Simulation summary

r²SCAN+rVV10 run on anti-Ruddlesden-Popper Sr₄P₂O (space group I4/mmm) finished: electron DOS mass = 0.36 m₀, m*_DOS,h = 2.19 m₀, minimum energy separation to the next conduction band for states near the CBM = 0.76 eV, electron effective mass in the lightest direction = 0.25 m₀, m*_e along the heaviest axis = 0.88 m₀, splitting between the spin-up and spin-down conduction band minima = 0.00 eV
r²SCAN+rVV10 run on Cd₂AsBr (space group Pmc2₁) finished: electron DOS mass = 0.13 m₀, m*_DOS,h = 2.51 m₀, minimum energy separation to the next conduction band for states near the CBM = 1.14 eV, electron effective mass in the lightest direction = 0.11 m₀, m*_e along the heaviest axis = 0.17 m₀, splitting between the spin-up and spin-down conduction band minima = 0.00 eV